First-principles data

r2SCAN+rVV10 predicts that KCeS2 (space group R-3m) has a 11 component of the elastic stiffness tensor in Voigt notation of 88.9 GPa, a 12 component of the elastic stiffness tensor in Voigt notation of 25.1 GPa, a 13 component of the elastic stiffness tensor in Voigt notation of 25.4 GPa, a 33 component of the elastic stiffness tensor in Voigt notation of 61.9 GPa, a 44 component of the elastic stiffness tensor in Voigt notation of 26.6 GPa and a 14 component of the elastic stiffness tensor in Voigt notation of 9.0 GPa. r2SCAN gives Ag₂PtBa₂ (space group No. 12) a 44 component of the elastic stiffness tensor in Voigt notation of 16.8 GPa, a 55 component of the elastic stiffness tensor in Voigt notation of 17.7 GPa, a 66 component of the elastic stiffness tensor in Voigt notation of 14.8 GPa, a 15 component of the elastic stiffness tensor in Voigt notation of -3.7 GPa, a 25 component of the elastic stiffness tensor in Voigt notation of -5.6 GPa and a 35 component of the elastic stiffness tensor in Voigt notation of -4.6 GPa.